When RbMgAgTe2 (I-4m2) is calculated with PET-OMAD-S+D3(BJ) (machine-learned potential), the lowest q = 0 optical phonon frequency ν_opt (minus sign if imaginary) is 55.39 cm-1, the lattice thermal conductivity at 300 K, averaged over x, y and z is 0.849 W/m·K, the lattice thermal conductivity κ⊥ (normal to c) at 300 K is 0.982 W/m·K, the phonon thermal conductivity along the c-axis at 300 K is 0.581 W/m·K and the κl,avg (300 K, no isotope scattering) is 0.866 W/m·K.

When tetragonal BaMg6Al2 (P4/mmm) is calculated with PBEsol, the lowest q = 0 optical phonon frequency ν_opt (minus sign if imaginary) is 94.73 cm-1.

We ran HSE06 on cubic ScRhTe (F-43m) (+2.25% equibiaxial strain in (001), other strain components zero) and found that its lowest q = 0 optical phonon frequency ν_opt (minus sign if imaginary) is 154.8 cm-1.

When HfSn2O6 (R-3) (at 2 GPa) is calculated with HSE06+D3(BJ), the lowest q = 0 optical phonon frequency ν_opt (minus sign if imaginary) is 47.80 cm-1.